First-principles data

DFT (PBEsol) run on silica (SiO₂) in No. 4 finished: unit cell volume (Z = 4) = 184.9 Å³
r2SCAN meta-GGA run on intermetallic La₂AgSn₃ in No. 156 finished: unit cell volume (6 atoms) = 172.9 Å³, volume per atom = 28.81 Å³
r2SCAN+rVV10 run on indium gallium antimonide InGa₃Sb₄ in No. 217 finished: unit cell volume = 1913 Å³, number of formula units Z = 8, volume per atom = 29.89 Å³
r2SCAN+rVV10 run on sodium plutonium telluride NaPu₂Te₃ in No. 71 finished: unit cell volume = 389.9 Å³, number of formula units Z = 2, volume per atom = 32.49 Å³
N12 run on niobium vanadium cobalt silicide Nb₃VCo₂Si₄ in No. 5 finished: unit cell volume = 273.9 Å³, number of formula units Z = 2
r2SCAN meta-GGA run on ZnLi₂GeS₄ in No. 42 finished: unit cell volume (32 atoms) = 629.0 Å³, volume per atom = 19.65 Å³
SevenNet-l3i5 (machine-learned potential) run on intermetallic Au₄Ag₃In₂ in No. 12 finished: unit cell volume = 340.7 Å³, number of atoms in the cell = 18
r2SCAN+rVV10 run on copper niobium oxide CuNbO₃ in No. 12 finished: unit cell volume (Z = 8) = 530.8 Å³
r2SCAN meta-GGA run on InAl4N2P3 in R3m finished: unit cell volume (hexagonal axes) = 516.3 Å³, number of formula units Z = 3
r2SCAN meta-GGA run on ReNi2Ir2 in C2/m finished: unit cell volume = 128.5 Å³, number of formula units Z = 2
PET-OMAD-S (machine-learned potential) run on calcium iridium zinc germanide Ca₂Ir₄ZnGe₃ in No. 115 finished: unit cell volume = 176.0 Å³, number of atoms in the cell = 10
r2SCAN meta-GGA run on intermetallic CoPt₄ in No. 139 finished: unit cell volume (Z = 2) = 145.3 Å³, volume per atom = 14.53 Å³
SevenNet-0 (machine-learned potential) run on cobalt platinum nickel silicide CoPt₂NiSi₄ in No. 6 finished: unit cell volume = 108.7 Å³, number of atoms in the cell = 8, volume per atom = 13.59 Å³
r2SCAN meta-GGA run on strontium copper zinc fluoride SrCuZnF₇ in No. 4 finished: unit cell volume = 488.0 Å³, number of atoms in the cell = 40
HSE06 hybrid DFT run on potassium calcium bismuth chloride KCaBiCl₆ in No. 163 finished: unit cell volume = 603.0 Å³, number of formula units Z = 2, volume per atom = 33.50 Å³
HSE06 hybrid DFT run on cesium sodium antimonide CsNa₂Sb in No. 166 finished: unit cell volume (hexagonal axes) = 470.8 Å³, number of formula units Z = 3, volume per atom = 39.23 Å³
EAM (force field) run on L12 Pd₃Au in No. 221 finished: unit cell volume = 61.09 Å³, number of atoms in the cell = 4
DFT (PBEsol) run on Hf3AuN in Pm-3m finished: unit cell volume = 82.42 Å³, number of formula units Z = 1
PET-MAD-S 1.6 (machine-learned potential) run on scheelite-type rubidium perrhenate finished: unit cell volume = 443.9 Å³, number of atoms in the cell = 24, volume per atom = 18.49 Å³
DFT (PBEsol) run on potassium rhodium fluoride KRhF₆ in No. 148 finished: unit cell volume (hexagonal axes, 24 atoms) = 355.8 Å³
SevenNet-l3i5 (machine-learned potential) run on calcium scandium niobium oxide Ca₂ScNbO₆ in No. 123 finished: unit cell volume (Z = 1) = 133.3 Å³
PET-OMat-S (machine-learned potential) run on calcium lanthanum sulfide CaLa₅S₈ in No. 82 finished: unit cell volume = 663.5 Å³, number of formula units Z = 2
r2SCAN meta-GGA run on orthorhombic barium germanate finished: unit cell volume = 341.4 Å³, number of formula units Z = 4
MACE-MPA-0 (machine-learned potential) run on LuAg2O4 in I41/a finished: unit cell volume = 344.9 Å³, number of atoms in the cell = 28, volume per atom = 12.32 Å³
r2SCAN+rVV10 run on sodium trithiocarbonate (Na₂CS₃) in No. 15 finished: unit cell volume (24 atoms) = 609.1 Å³, volume per atom = 25.38 Å³
r2SCAN+U run on radium iron neptunium oxide Ra₂FeNpO₆ in No. 139 finished: unit cell volume (Z = 2) = 307.4 Å³
PET-OMAD-S (machine-learned potential) run on Ga₂In₂PSbAs₂ in No. 5 finished: unit cell volume (16 atoms) = 415.0 Å³, volume per atom = 25.94 Å³
DFT (PBEsol) run on Pb₂GeSe₃ in No. 156 finished: unit cell volume (12 atoms) = 311.5 Å³
r2SCAN+rVV10 run on Rb2AgSbTe4 in Fddd finished: unit cell volume (Z = 8) = 2376 Å³
SevenNet-l3i5 (machine-learned potential) run on intermetallic AgRh₇ in No. 166 finished: unit cell volume (hexagonal axes) = 352.5 Å³, number of atoms in the cell = 24
optB88-vdW run on Y₄CS₂ in No. 65 finished: unit cell volume = 315.8 Å³, number of atoms in the cell = 14
HSE06 hybrid DFT run on calcium manganese oxide Ca₅MnO₆ in No. 12 finished: unit cell volume = 318.7 Å³, number of formula units Z = 2, volume per atom = 13.28 Å³